InLaRh₄ [F4̄3m]
functional: r2SCAN
n(La 5d) per atom summed over filled states: 2.4
occupied La 5d band center relative to the Fermi level: -2.44 eV
n(La 4f) per atom summed over filled states: 0.2
occupied La 4f band center relative to the Fermi level: -1.68 eV
n(Rh 4d) per atom summed over filled states: 8.2
occupied Rh 4d band center relative to the Fermi level: -2.20 eV

florenskyite (FePTi)
functional: r2SCAN
n(Ti 3d) per atom summed over filled states: 3.1
occupied Ti 3d band center relative to the Fermi level: -2.51 eV
n(Fe 3d) per atom summed over filled states: 6.8
occupied Fe 3d band center relative to the Fermi level: -2.81 eV
n(P 3p) per atom summed over filled states: 3.9
occupied P 3p band center relative to the Fermi level: -5.26 eV

Sc2OsIr [Fm-3m]
functional: r2SCAN
n(Sc 3d) per atom summed over filled states: 1.9
occupied Sc 3d band center relative to the Fermi level: -2.18 eV
n(Os 5d) per atom summed over filled states: 7.3
occupied Os 5d band center relative to the Fermi level: -1.71 eV
n(Ir 5d) per atom summed over filled states: 8.1
occupied Ir 5d band center relative to the Fermi level: -2.56 eV

Al₁₆Co₃Zr₄ [P4/mmm]
functional: r2SCAN
n(Zr 4d) per atom summed over filled states: 3.4
occupied Zr 4d band center relative to the Fermi level: -2.80 eV
n(Co 3d) per atom summed over filled states: 8.2
occupied Co 3d band center relative to the Fermi level: -2.17 eV
n(Al 3p) per atom summed over filled states: 2.2
occupied Al 3p band center relative to the Fermi level: -3.96 eV

C16H13BrO2 [P21]
functional: r2SCAN+rVV10
n(Br 4p) per atom summed over filled states: 5.0
normalized first moment of the occupied Br 4p projected density of states about the VBM: -2.99 eV

Ca2ScSbO6 [P21/m]
functional: r2SCAN
n(Sc 3d) per atom summed over filled states: 1.2
normalized first moment of the occupied Sc 3d projected density of states about the VBM: -2.26 eV
n(Sb 5s) per atom summed over filled states: 0.7
normalized first moment of the occupied Sb 5s projected density of states about the VBM: -7.90 eV
n(Sb 5p) per atom summed over filled states: 1.1
normalized first moment of the occupied Sb 5p projected density of states about the VBM: -4.55 eV

Mg₂Pd₃Si [Cmmm]
functional: r2SCAN
n(Pd 4d) per atom summed over filled states: 9.5
occupied Pd 4d band center relative to the Fermi level: -3.68 eV
n(Si 3p) per atom summed over filled states: 3.1
occupied Si 3p band center relative to the Fermi level: -4.30 eV

AsCu₈ [I4/mmm]
functional: r2SCAN
n(Cu 3d) per atom summed over filled states: 9.8
occupied Cu 3d band center relative to the Fermi level: -3.12 eV
n(As 4s) per atom summed over filled states: 1.8
occupied As 4s band center relative to the Fermi level: -11.55 eV
n(As 4p) per atom summed over filled states: 4.1
occupied As 4p band center relative to the Fermi level: -4.77 eV

Co₃Ge₈La₄ [Pmm2]
functional: r2SCAN
n(Ge 4s) per atom summed over filled states: 1.4
occupied Ge 4s band center relative to the Fermi level: -8.51 eV
n(Ge 4p) per atom summed over filled states: 2.8
occupied Ge 4p band center relative to the Fermi level: -2.78 eV

IO₆RbRh [P312]
functional: r2SCAN
n(Rb 4p) per atom summed over filled states: 6.0
normalized first moment of the occupied Rb 4p projected density of states about the VBM: -8.99 eV
n(Rh 4d) per atom summed over filled states: 6.9
normalized first moment of the occupied Rh 4d projected density of states about the VBM: -3.20 eV
n(I 5p) per atom summed over filled states: 1.5
normalized first moment of the occupied I 5p projected density of states about the VBM: -6.99 eV

Ca2CuO2Br [R-3m]
functional: r2SCAN
n(Cu 3d) per atom summed over filled states: 9.6
normalized first moment of the occupied Cu 3d projected density of states about the VBM: -1.02 eV
n(O 2p) per atom summed over filled states: 5.3
normalized first moment of the occupied O 2p projected density of states about the VBM: -2.78 eV
n(Br 4p) per atom summed over filled states: 5.7
normalized first moment of the occupied Br 4p projected density of states about the VBM: -3.22 eV

In₂Sc₂Zn [Amm2]
functional: r2SCAN
n(Sc 3d) per atom summed over filled states: 1.9
occupied Sc 3d band center relative to the Fermi level: -1.42 eV
n(Zn 3d) per atom summed over filled states: 9.9
occupied Zn 3d band center relative to the Fermi level: -7.44 eV
n(In 5s) per atom summed over filled states: 1.2
occupied In 5s band center relative to the Fermi level: -6.00 eV

Au₂Ge₂La [P4/nmm]
functional: r2SCAN
n(La 5d) per atom summed over filled states: 2.1
occupied La 5d band center relative to the Fermi level: -2.73 eV
n(La 4f) per atom summed over filled states: 0.2
occupied La 4f band center relative to the Fermi level: -1.89 eV
n(Au 5d) per atom summed over filled states: 9.5
occupied Au 5d band center relative to the Fermi level: -5.37 eV

LaScAu4Zn2 [R-3m]
functional: r2SCAN
n(La 5d) per atom summed over filled states: 2.4
occupied La 5d band center relative to the Fermi level: -2.49 eV
n(La 4f) per atom summed over filled states: 0.2
occupied La 4f band center relative to the Fermi level: -2.36 eV
n(Sc 3d) per atom summed over filled states: 2.0
occupied Sc 3d band center relative to the Fermi level: -2.83 eV

CaFKNb₂O₆ [Imma]
functional: r2SCAN
n(F 2p) per atom summed over filled states: 5.8
normalized first moment of the occupied F 2p projected density of states about the VBM: -3.42 eV

Y4Pd12Ga [Im-3m]
functional: r2SCAN
n(Ga 4p) per atom summed over filled states: 2.2
occupied Ga 4p band center relative to the Fermi level: -3.71 eV

BiF₅Mn [C2/c]
functional: r2SCAN+U
n(Bi 6s) per atom summed over filled states: 1.9
normalized first moment of the occupied Bi 6s projected density of states about the VBM: -8.70 eV
n(Bi 6p) per atom summed over filled states: 1.0
normalized first moment of the occupied Bi 6p projected density of states about the VBM: -5.44 eV
n(Mn 3d) per atom summed over filled states: 5.1
normalized first moment of the occupied Mn 3d projected density of states about the VBM: -1.70 eV

CoAsTe [P21/c]
functional: r2SCAN
n(Te 5s) per atom summed over filled states: 1.8
occupied Te 5s band center relative to the Fermi level: -12.25 eV
n(Te 5p) per atom summed over filled states: 4.1
occupied Te 5p band center relative to the Fermi level: -4.16 eV

Al₃Er₂Ge₄ [Cmce]
functional: r2SCAN
n(Ge 4p) per atom summed over filled states: 3.0
occupied Ge 4p band center relative to the Fermi level: -3.63 eV

Bi₂CsKO₄ [C2]
functional: r2SCAN
n(Bi 6p) per atom summed over filled states: 1.6
normalized first moment of the occupied Bi 6p projected density of states about the VBM: -2.90 eV
n(O 2p) per atom summed over filled states: 5.1
normalized first moment of the occupied O 2p projected density of states about the VBM: -1.87 eV

CuTaO3F [P-1]
functional: r2SCAN+U
n(Cu 3d) per atom summed over filled states: 9.1
normalized first moment of the occupied Cu 3d projected density of states about the VBM: -2.99 eV
n(Ta 5d) per atom summed over filled states: 2.3
normalized first moment of the occupied Ta 5d projected density of states about the VBM: -3.65 eV
n(O 2p) per atom summed over filled states: 4.9
normalized first moment of the occupied O 2p projected density of states about the VBM: -2.46 eV

Ba₃Cu₂F₁₂ [Pnnm]
functional: r2SCAN
n(Ba 5p) per atom summed over filled states: 6.0
normalized first moment of the occupied Ba 5p projected density of states about the VBM: -8.97 eV
n(Cu 3d) per atom summed over filled states: 8.7
normalized first moment of the occupied Cu 3d projected density of states about the VBM: -3.66 eV
n(F 2p) per atom summed over filled states: 5.7
normalized first moment of the occupied F 2p projected density of states about the VBM: -2.14 eV

CeKNiS₃ [Cmcm]
functional: r2SCAN
n(K 3p) per atom summed over filled states: 6.0
normalized first moment of the occupied K 3p projected density of states about the VBM: -14.07 eV
n(Ce 5d) per atom summed over filled states: 2.2
n(Ce 4f) per atom summed over filled states: 1.1
normalized first moment of the occupied Ce 4f projected density of states about the VBM: -1.18 eV
n(Ni 3d) per atom summed over filled states: 8.6

AsFe₃N [I4/mcm]
functional: r2SCAN
n(N 2p) per atom summed over filled states: 4.4
occupied N 2p band center relative to the Fermi level: -5.89 eV

AgNiCo3O8 [C2/m]
functional: r2SCAN+U
n(Ag 4d) per atom summed over filled states: 9.5
normalized first moment of the occupied Ag 4d projected density of states about the VBM: -2.94 eV
n(Ni 3d) per atom summed over filled states: 8.1
normalized first moment of the occupied Ni 3d projected density of states about the VBM: -3.61 eV
n(Co 3d) per atom summed over filled states: 7.0
normalized first moment of the occupied Co 3d projected density of states about the VBM: -3.55 eV

Cs₃O₈Ta [I4̄2m]
functional: r2SCAN
n(Cs 5p) per atom summed over filled states: 5.9
normalized first moment of the occupied Cs 5p projected density of states about the VBM: -7.22 eV
n(Ta 5d) per atom summed over filled states: 2.2
normalized first moment of the occupied Ta 5d projected density of states about the VBM: -3.62 eV
n(O 2p) per atom summed over filled states: 4.5
normalized first moment of the occupied O 2p projected density of states about the VBM: -3.22 eV

In₃Sc₇ [Immm]
functional: r2SCAN
n(Sc 3d) per atom summed over filled states: 1.8
occupied Sc 3d band center relative to the Fermi level: -1.16 eV
n(In 5s) per atom summed over filled states: 1.3
occupied In 5s band center relative to the Fermi level: -5.88 eV
n(In 5p) per atom summed over filled states: 2.9
occupied In 5p band center relative to the Fermi level: -1.89 eV

Bi₂NiO₆Y [R3]
functional: r2SCAN+U
n(Y 4d) per atom summed over filled states: 1.2
normalized first moment of the occupied Y 4d projected density of states about the VBM: -3.53 eV
n(Bi 6s) per atom summed over filled states: 1.6
normalized first moment of the occupied Bi 6s projected density of states about the VBM: -8.64 eV
n(Bi 6p) per atom summed over filled states: 1.3
normalized first moment of the occupied Bi 6p projected density of states about the VBM: -4.14 eV

C₁₅H₁₅N₅O₄ [P1̄]
functional: r2SCAN+rVV10
n(C 2p) per atom summed over filled states: 2.7
normalized first moment of the occupied C 2p projected density of states about the VBM: -5.27 eV
n(H 1s) per atom summed over filled states: 0.7
normalized first moment of the occupied H 1s projected density of states about the VBM: -5.95 eV
n(O 2p) per atom summed over filled states: 4.2
normalized first moment of the occupied O 2p projected density of states about the VBM: -4.50 eV

Ca₂Rh [I4/mmm]
functional: r2SCAN+rVV10
n(Rh 4d) per atom summed over filled states: 9.0
occupied Rh 4d band center relative to the Fermi level: -1.87 eV

BiCrSe₂ [P2₁/m]
functional: r2SCAN+rVV10
n(Se 4p) per atom summed over filled states: 4.6
occupied Se 4p band center relative to the Fermi level: -3.26 eV

GeSnV₆ [Pm3̄]
functional: r2SCAN
n(Ge 4s) per atom summed over filled states: 1.4
occupied Ge 4s band center relative to the Fermi level: -9.45 eV
n(Ge 4p) per atom summed over filled states: 3.3
occupied Ge 4p band center relative to the Fermi level: -3.50 eV